{"compound": "YMg₅Rh₆", "space_group": "Cmmm", "system": "(001) slab, top layer 3 Rh, then YMg₂", "method": "r²SCAN", "work function Φ [eV]": 4.31}
{"compound": "YbNi₄Zn", "space_group": "F-43m", "method": "PBEsol", "remark": "doubtful", "near-Fermi-level density of states (DOS, window half-width ≈ 0.2 eV) [states/eV per atom]": 2.423, "spin polarization near E_F [%]": -41.10}
{"compound": "MgCr₂Te₄", "space_group": "Fd-3m", "method": "r2SCAN+rVV10", "Cr 3d electron count per atom (filled states)": 4.8, "normalized first moment of the occupied Cr 3d projected density of states about the VBM [eV]": -2.29, "Te 5s electron count per atom (filled states)": 1.8, "normalized first moment of the occupied Te 5s projected density of states about the VBM [eV]": -11.16, "Te 5p electron count per atom (filled states)": 4.7, "normalized first moment of the occupied Te 5p projected density of states about the VBM [eV]": -2.76}
{"compound": "LuSc2F9", "space_group": "R-3", "method": "PBEsol", "compression modulus [GPa]": 79}
{"compound": "Ag₂(NH₃)₄SO₄", "space_group": "P-42₁c", "method": "r2SCAN+rVV10", "modulus of elasticity in shear [GPa]": 10.9, "elastic modulus [GPa]": 29.4, "Poisson coefficient": 0.34, "ρ [g/cm3]": 2.89, "B [GPa]": 30.8, "universal anisotropic index": 0.19, "experimental value": "density = 2.7695 g/cm³ (single crystal, 293 K)"}
{"compound": "Sc₂SbBi", "space_group": "R-3m", "method": "r²SCAN", "volume per atom [Å³/atom]": 26.3}
{"compound": "ErCo9Si2", "space_group": "I41/amd", "method": "r²SCAN", "Er 5d PDOS at E_F (states/eV/Er atom)": 0.46, "Co 3d PDOS at E_F (states/eV/Co atom)": 0.84, "Si 3p PDOS at E_F (states/eV/Si atom)": 0.34}
{"compound": "Sc₅PdIn₄", "space_group": "P4/mmm", "method": "r²SCAN", "compression modulus [GPa]": 77}
{"compound": "Pd₁₅CuBi₄", "space_group": "P4/mmm", "method": "r²SCAN", "mean atoms-in-molecules (AIM) basin volume for Pd [Å³]": 16.4, "mean atoms-in-molecules (AIM) basin volume for Cu [Å³]": 11.8, "mean atoms-in-molecules (AIM) basin volume for Bi [Å³]": 18.6}
{"compound": "Ni2In-type CaH2", "space_group": "P63/mmc", "method": "r2SCAN + spin-orbit coupling", "intrinsic a-axis conductivity per unit relaxation time (σ_a/τ) at T = 600 K [×10¹⁸ per Ω m s]": 0.00021, "intrinsic a-axis conductivity per unit relaxation time (σ_a/τ) at T = 900 K [×10¹⁸ per Ω m s]": 0.014, "c-axis electrical conductivity per relaxation time σ/τ of the undoped material at 600 K [×10¹⁸ per Ω m s]": 7.6e-05, "c-axis electrical conductivity per relaxation time σ/τ of the undoped material at 900 K [×10¹⁸ per Ω m s]": 0.0050}
{"compound": "2H-molybdenum disulphide", "space_group": "P6₃/mmc", "system": "Si on the Mo site, optimal growth conditions for forming the defect", "method": "r2SCAN+rVV10 with HSE06 band edges", "formation energy in the +1 charge state with the Fermi level at the valence band maximum [eV]": 3.86, "formation energy in the 0 charge state with the Fermi level at the valence band maximum [eV]": 3.56, "formation energy in the -1 charge state with the Fermi level at the valence band maximum [eV]": 4.00, "formation energy in the -2 charge state with the Fermi level at the valence band maximum [eV]": 4.81}
{"compound": "La2MgIr4Sn3", "space_group": "P-4m2", "method": "r²SCAN", "CIE L*": 77, "CIELAB red-green coordinate a*": -1, "CIELAB b* (+ yellow, − blue)": -1, "C*": 2}